With r²SCAN+rVV10, we obtain for Sr₆P₃N (R-3) (at a temperature of 600 K) a frequency below which heat is carried (50%) of 33 cm-1 and a frequency below which heat is carried (90%) of 84 cm-1.
With DD-RSH-CAM, we obtain for ScAl₂N₃ (I-4m2) (+2% uniaxial deformation along [001], cell otherwise fixed) a theoretical band gap of 4.25 eV.
With r²SCAN+rVV10, we obtain for C16H20O2P2 (P21/c) an energy above hull of 187 meV/atom, a cohesive energy of 4.70 eV/atom and a density of 1.36 g/cm³.
With r²SCAN, we obtain for La₂Ni₃RuSb₄ (P-4m2) (remark: metallic, and in good metals electrons carry most of the heat) a bulk over shear modulus of 2.49, a longitudinal sound speed of 4.45 km/s, a transverse sound speed of 2.27 km/s, a mean sound speed of 2.55 km/s, a Debye temperature of 277 K and a minimum lattice thermal conductivity of 0.66 W/(m K).
With r²SCAN, we obtain for CuGaCl₄ (P-42c) a bulk over shear modulus of 1.91, a longitudinal sound speed of 2.81 km/s, a transverse sound speed of 1.56 km/s, a mean sound speed of 1.74 km/s, a Debye temperature of 177 K and a minimum lattice thermal conductivity of 0.39 W/(m K).
With r²SCAN+rVV10, we obtain for CsNpBr₆ (C2/c) a net magnetic moment of 0.25 μB per atom.
Calculations on Sr₂Bi₂O₂Se₃ (C2/m) ((001) plane strained biaxially by -1.5%) with HSE06 yield a theoretical smallest direct gap of 1.865 eV, an energy relative to the unstrained cell of 3.538 meV/atom and a mean in-plane stress, positive in tension of -1.486 GPa.
With r²SCAN, we obtain for CaIn12Sn6 (R-3) a theoretical band gap of 0.00 eV.
Calculations on the FrScSe₂(11-20) surface (P6₃/mmc) (6.0 Å thick) with HSE06 yield a theoretical smallest direct gap of 2.167 eV.
Calculations on the ordered Cd₀.₇₅Zn₀.₂₅Te(110) surface (P-43m) (Te-terminated, with 2 Cd beneath, from the bulk band edges) with r²SCAN+rVV10 yield a surface electron affinity of 4.18 eV.
Calculations on ZrCo₂B₂ (P2₁/m) with r²SCAN yield an absorption of a small sphere in water (400 to 700 nm) of 14 μm²/μm³ and an absorption of a small sphere in water (700 to 1350 nm) of 4.3 μm²/μm³.
With r²SCAN+rVV10, we obtain for RbNpBr₆ (C2/m) an energy above hull of 48 meV/atom, a cohesive energy of 3.33 eV/atom, a density of 4.64 g/cm³ and a formation energy with spin-orbit coupling of -1.518 eV/atom.
Calculations on YRhP (P2₁3) with r²SCAN yield a theoretical band gap of 0.00 eV.
Calculations on ZrTi₂C₃ (Immm) (sheared by +3.6% between the [100] and [001] axes) with r²SCAN yield a density of states within about 0.2 eV of the Fermi level of 0.132 states/eV per atom, an energy relative to the unstrained cell of 8.421 meV/atom and a shear stress of 6.738 GPa.
Calculations on CaAl₂As₂ (R-3m) with r²SCAN yield a lattice thermal conductivity along a at 300 K by the Boltzmann equation in r2SCAN of 14.77 W/(m K), a lattice thermal conductivity along b at 300 K by the Boltzmann equation in r2SCAN of 14.77 W/(m K), a lattice thermal conductivity along c at 300 K by the Boltzmann equation in r2SCAN of 12.48 W/(m K), a free path beyond which half of the heat is carried at 300 K by the Boltzmann equation in r2SCAN of 43.4 nm, a mean lattice thermal conductivity with one isotope of each element at 300 K by the Boltzmann equation in r2SCAN of 14.09 W/(m K) and a share of the heat-carrying phonons' scattering that is by four-phonon collisions at 300 K by the Boltzmann equation in r2SCAN of 7.9 %.
Calculations on CsLiSnBr₄Cl₂ (C2) ((001) plane strained biaxially by -3%) with PET-MAD-S 1.6 (machine-learned potential) (remark: without LO-TO splitting) yield a highest zone-center phonon frequency of 304 cm⁻¹.
Calculations on Ba₂Ni₂In₃ (C2/m) with r²SCAN yield an elastic constant (C11) of 73.5 GPa, an elastic constant (C12) of 33.8 GPa, an elastic constant (C13) of 26.0 GPa, an elastic constant (C22) of 83.8 GPa, an elastic constant (C23) of 49.5 GPa and an elastic constant (C33) of 75.2 GPa.
With r²SCAN+rVV10, we obtain for copper zinc silicon selenide (Pmn2₁) a largest acousto-optic figure of merit for longitudinal sound of 15.03 10⁻¹⁵ s³/kg, a largest Brillouin figure n⁷p²/ρv of 136.1 10⁻⁹ m² s/kg, a change of the mean refractive index with pressure of -4.00 10⁻³ per GPa and a largest stress-optic coefficient of 28.2 per TPa.
With r²SCAN, we obtain for BaMnNiP₂ (I-4m2) a site moments (Mn) of 3.21 μB, a site moments (Ni) of -0.31 μB and a site moments (P) of -0.10 μB.
Calculations on C₁₂Cl₈N₄O₂ (C2/m) with r²SCAN+D3(BJ) yield a density of 2.084 g/cm³, a mean distance to the nearest neighbour of 1.436 Å, a lattice constant a of 9.286 Å, a lattice constant b of 6.741 Å, a lattice constant c of 13.13 Å and a β of the conventional cell of 91.02 °.
Calculations on Co₂SbTe₃ (Pm) with r²SCAN yield a bulk modulus of 87 GPa.
Calculations on MnSc₂Se₄ (C2/m) with r²SCAN yield a rms displacement at 298 K (Se, a) of 0.090 Å, a rms displacement at 298 K (Se, b) of 0.087 Å and a rms displacement at 298 K (Se, c) of 0.087 Å.
With PBEsol, we obtain for the YbAu₃(021) surface (Pmmn) a surface energy of 0.97 J/m².
With r²SCAN, we obtain for chalcopyrite zinc silicon arsenide (remark: signs depend on the cell's orientation) a piezoelectric stress coefficient (e14) of -0.06 C/m² and a piezoelectric stress coefficient (e36) of -0.16 C/m².
With r²SCAN, we obtain for Hf₂NiCu₃AlGa (P3m1) (at 2.5 gigapascals) a lattice constant a of 4.118 Å, a lattice constant c of 15.72 Å, a density of 10.11 g/cm³, a mean distance to the nearest neighbour of 2.503 Å, a shortest distance from Hf to its first shell of neighbours of 2.580 Å and a longest distance from Hf to its first shell of neighbours of 3.155 Å.
With r²SCAN+rVV10, we obtain for C₉H₂₇Si₃Sn (R32) a mean electron effective mass of 0.85 electron masses.
Calculations on C₄H₆FN₃Zn (I-42d) with r²SCAN+rVV10 yield a highest phonon frequency of 3146 cm-1, a mean phonon frequency of 1058 cm-1, a Debye temperature of the mean phonon frequency of 2030 K, a widest phonon gap of 1487 cm-1, a zero point energy of 196.8 meV/atom and an isochoric specific heat at 298 K of 0.878 J/(g K).
With r²SCAN, we obtain for MgAg₃ZnAl (Cmcm) a shear modulus of 27.6 GPa, a Young's modulus of 75.4 GPa, a Poisson ratio of 0.36, a density of 7.36 g/cm³, a hydrostatic bulk modulus of 91.5 GPa and a universal anisotropy index of 6.6.
With r²SCAN, we obtain for Ti₂NbC (C2/m) a rms displacement at 298 K (C, a) of 0.065 Å, a rms displacement at 298 K (C, b) of 0.065 Å and a rms displacement at 298 K (C, c) of 0.080 Å.
Calculations on GdYCu₂O₄ (P-3m1) with r²SCAN yield a gap slope with pressure of 2.7 meV/GPa, a theoretical gap slope with log volume of -0.33 eV, a theoretical least direct gap slope with log volume of -0.36 eV, a log moment slope with log volume of 0.02 and a hydrostatic bulk modulus of 122 GPa.
Calculations on Ag₂ZnGeS₄ (Pmn2₁) (at a temperature of 300 K) with r²SCAN yield a lattice thermal conductivity of 1.2 W/(m K), an isotopically pure lattice thermal conductivity of 1.2 W/(m K), a lattice thermal conductivity in 100 nm grains of 0.86 W/(m K), a lattice thermal diffusivity of 0.70 mm²/s, an isochoric heat capacity of 1.76 MJ/(m³ K) and a heat capacity weighted anharmonic linewidth percent of frequency of 3.8.
Calculations on Hf₂PdSb₃ (P-4m2) with PBEsol+SOC yield a resistivity at 300 K (a) of 31 μΩ cm and a resistivity at 300 K (c) of 190 μΩ cm.